First-principles data

formula; space group; method; cohesive energy E_coh from diffusion quantum Monte Carlo [eV per atom]
Ca3Al3SbSi2O14; P321; diffusion Monte Carlo on cohesion (with LDA's fixed nodes); 6.086
SrHI; P4/nmm; diffusion Monte Carlo on cohesion (with LDA's fixed nodes); 3.21